DFT results

formula  space group  theory  remark  result
Cs2O2  Immm  r²SCAN+rVV10  -  C11 40.0 GPa; C12 19.8 GPa; C13 19.1 GPa; C22 49.2 GPa; C23 15.2 GPa; C33 64.0 GPa
RuPdGaAl  #47  r2SCAN  -  C11 298 GPa; C12 161 GPa; C13 154 GPa; C22 334 GPa; C23 113 GPa; C33 318 GPa
SrLa3Rh4O12  #6  r2SCAN  -  C46 -2.7 GPa
Sr2MnMoN4  Pmmn  r2SCAN  elastically unstable  C44 -18.1 GPa; C55 38.2 GPa; C66 58.3 GPa
PuC10O2N2H10Cl4  P-1  r²SCAN+rVV10  -  C44 11.3 GPa; C55 9.2 GPa; C66 12.5 GPa; C14 -0.9 GPa; C15 6.5 GPa; C16 -0.7 GPa
C10H9ClN4S  #2  r²SCAN+rVV10  -  C24 3.9 GPa; C25 -0.9 GPa; C26 -0.5 GPa; C34 7.6 GPa; C35 5.2 GPa; C36 -0.3 GPa
Ca2Ir2P  C2/c  r2SCAN  -  C46 5.5 GPa
Mg2FeNbO6  R3  r²SCAN+U  -  C11 311 GPa; C12 130 GPa; C13 98.9 GPa; C33 274 GPa; C44 75.2 GPa; C14 17.1 GPa
SrV(PO4)2  #12  r²SCAN+U  -  C11 118 GPa; C12 58.0 GPa; C13 26.9 GPa; C22 228 GPa; C23 62.0 GPa; C33 123 GPa
Zn2SiTe4  #121  r²SCAN+rVV10 and r²SCAN  -  C11 56.0 GPa; C12 17.8 GPa; C13 31.5 GPa; C33 52.1 GPa; C44 32.1 GPa; C66 21.9 GPa
NbAgAu  #129  r2SCAN  -  C11 221 GPa; C12 105 GPa; C13 112 GPa; C33 203 GPa; C44 49.5 GPa; C66 -0.1 GPa
Ba2Ag5BiS6  #12  r2SCAN  -  C11 74.5 GPa; C12 42.0 GPa; C13 42.9 GPa; C22 92.6 GPa; C23 37.5 GPa; C33 103 GPa
BaSrRh2In4  #38  r2SCAN  -  C44 25.6 GPa; C55 30.0 GPa; C66 51.1 GPa
Ca3In3SnBi2  #189  r²SCAN+rVV10  elastically unstable  C11 42.9 GPa; C12 51.3 GPa; C13 28.1 GPa; C33 59.1 GPa; C44 -2.2 GPa
SrAg5Te4  #71  r²SCAN+rVV10  -  C44 7.5 GPa; C55 2.4 GPa; C66 12.0 GPa
SrP2O6  #14  r2SCAN  -  C44 27.8 GPa; C55 34.0 GPa; C66 29.4 GPa; C15 1.2 GPa; C25 -1.7 GPa; C35 -1.6 GPa
TbAu2Al2  #129  r2SCAN  -  C11 168 GPa; C12 71.3 GPa; C13 95.9 GPa; C33 164 GPa; C44 45.2 GPa; C66 33.7 GPa
V2Pd4Au3  #12  r2SCAN  -  C46 17.5 GPa
Ca2Fe2O7  Imma  r²SCAN+U  -  C44 88.7 GPa; C55 77.3 GPa; C66 108 GPa
C9H11FN2O3  P-1  r²SCAN+rVV10  -  C24 1.1 GPa; C25 1.2 GPa; C26 -0.5 GPa; C34 8.1 GPa; C35 7.1 GPa; C36 2.8 GPa
ZrIn5  #8  r2SCAN  elastically unstable  C46 -13.3 GPa
KMg2Cd2As3  #166  r²SCAN+rVV10  -  C11 95.8 GPa; C12 36.0 GPa; C13 16.3 GPa; C33 58.2 GPa; C44 23.3 GPa; C14 2.4 GPa
V4AlC2P  #187  r2SCAN  -  C11 373 GPa; C12 84.4 GPa; C13 136 GPa; C33 358 GPa; C44 182 GPa
ordered W0.25Mo0.75  #10  r2SCAN  -  C11 444 GPa; C12 208 GPa; C13 207 GPa; C22 458 GPa; C23 191 GPa; C33 457 GPa